Calculated properties

NbCuAl₂ in P4/mmm; r2SCAN; density of states N(E) averaged over approximately EF ± 0.4 eV 0.268 states/eV per atom
La₃AuAl₃ in C2/m, neutral vacant La site (Va_La) (next to 6 Al, 2 Au and 3 La), 42-atom cell; LDA; density of states N(E) averaged over approximately EF ± 0.4 eV 0.723 states/eV per atom
La₂PdAgGe₂ in P6̄m2; PBEsol+SOC; density of states N(E) averaged over approximately EF ± 0.4 eV 0.708 states/eV per atom
Pt₂Ni₂Cu₂Al₉ in P3m1, neutral Ni interstitial (Niᵢ), 45-atom cell; SG4; density of states N(E) averaged over approximately EF ± 0.4 eV 0.244 states/eV per atom
BaMgInGa3 in P3m1; SOGGA11; density of states N(E) averaged over approximately EF ± 0.4 eV 0.501 states/eV per atom; ΔE_mix vs. P6/mmm BaMgGa₄ and P6/mmm BaMgIn₄ 20.03 meV/atom
Y6AuAg5 in P2/m; HSE06; density of states N(E) averaged over approximately EF ± 0.4 eV 0.538 states/eV per atom
Ir3PtAl4 in P4/mmm, neutral H interstitial, 32-atom cell; HSE06; density of states N(E) averaged over approximately EF ± 0.4 eV 0.135 states/eV per atom
Sc₇Ni₂Te₂ in Imm2, +1.5% uniaxial strain along [100]; r2SCAN+rVV10; density of states N(E) averaged over approximately EF ± 0.4 eV 0.846 states/eV per atom; strain energy per atom 1.512 meV/atom; uniaxial stress (+ tensile, − compressive) 1.433 GPa